| crystal | symmetry | functional | density of states at the Fermi level [per eV per atom] |
|---|---|---|---|
| tetragonal Zn4Al | I4/m, No. 87 | DFT-r2SCAN | 0.28 |